Calculated properties

Within DFT-r2SCAN, rhombohedral Ba2Rh3Sn (space group R-3m, rhombohedral) is found to have an average QTAIM charge of Ba of 1.10 e, an average QTAIM charge of Rh of -0.76 e and an average QTAIM charge of Sn of 0.07 e.
Within r2SCAN+rVV10, monoclinic C8H6O3W (space group P2_1/c, monoclinic) is found to have an average QTAIM charge of W of 1.61 e, an average QTAIM charge of H of 0.06 e, an average QTAIM charge of C of 0.21 e and an average QTAIM charge of O of -1.21 e.